First-principles data

With r²SCAN, we obtain for tetragonal B₂GaAl₂N₅ (I-4m2) a theoretical E_g^dir of 3.675 eV.